First-principles data

At the HSE06 level, the point defect Zr<sub>V</sub> in Ca<sub>2</sub>VO<sub>3</sub> (C2/m) (1 in 8) shows a computed max. energy gap near E<sub>F</sub> of 1.128 eV, a computed E<sub>LUMO</sub> − E<sub>HOMO</sub> of 0.955 eV, a total spin magnetic moment of the cell of 1 μ_B and a largest single-site spin moment (m<sub>max</sub>) of 2.399 μ_B. According to PBEsol, a neutral O vacancy in SrScPO (Pmc21) (32-atom cell) has a computed max. energy gap near E<sub>F</sub> of 0.608 eV and a computed E<sub>LUMO</sub> − E<sub>HOMO</sub> of 0.459 eV. According to vdW-DF, LiNbO3-type MgTiO<sub>3</sub> (R3c) has a computed max. energy gap near E<sub>F</sub> of 3.524 eV and a computed E<sub>LUMO</sub> − E<sub>HOMO</sub> of 3.524 eV. Experiment gives MgTiO3 (geikielite, R-3) a band gap of 3.7 eV. According to r2SCAN+D3(BJ), RbAgI2 (I-4m2) has a computed max. energy gap near E<sub>F</sub> of 2.827 eV and a computed E<sub>LUMO</sub> − E<sub>HOMO</sub> of 2.827 eV. At the HSE06 level, BaSr<sub>2</sub>CrF<sub>8</sub> (P-1) shows a computed max. energy gap near E<sub>F</sub> of 4.671 eV, a computed E<sub>LUMO</sub> − E<sub>HOMO</sub> of 4.671 eV and a largest single-site spin moment (m<sub>max</sub>) of 3.291 μ_B. At the HSE06 level, ordered Sn<sub>0.1</sub>Ge<sub>0.3</sub>Si<sub>0.6</sub> (Imm2) shows a computed max. energy gap near E<sub>F</sub> of 0.610 eV and a computed E<sub>LUMO</sub> − E<sub>HOMO</sub> of 0.610 eV. According to HSE06, the point defect V<sub>Cu</sub><sup>×</sup> in CsCuSe<sub>4</sub> (P2<sub>1</sub>2<sub>1</sub>2<sub>1</sub>) (48-atom cell) has a computed max. energy gap near E<sub>F</sub> of 0.950 eV, a computed E<sub>LUMO</sub> − E<sub>HOMO</sub> of 0.069 eV and a largest single-site spin moment (m<sub>max</sub>) of 0.125 μ_B. At the HSE06 level, Sb substituting for Zn (site 4 of 5) in MgHg2Zn5S8 (P3m1) (1 in 15) shows a computed max. energy gap near E<sub>F</sub> of 0.884 eV, a computed E<sub>LUMO</sub> − E<sub>HOMO</sub> of 0.783 eV, a total spin magnetic moment of the cell of 1 μ_B and a largest single-site spin moment (m<sub>max</sub>) of 0.345 μ_B.